[r²SCAN] AlCo2Fe4Mn [#51]: B0 = 158 GPa
[r²SCAN+rVV10] AgCsO [#139]: B0 = 27 GPa
[HSE] PbAlCa6O2 [#225]: B0 = 55 GPa
[r²SCAN] Cu2HfGa [Fm-3m]: B0 = 149 GPa
[r²SCAN+rVV10] Cu2GeTe3 [#44]: B0 = 58 GPa
[r²SCAN] GaLa2Si2 [#12]: B0 = 72 GPa
[r²SCAN+U] Mg2MoO4 [P4122]: B0 = 151 GPa
[r²SCAN] VHfAs [#62]: B0 = 137 GPa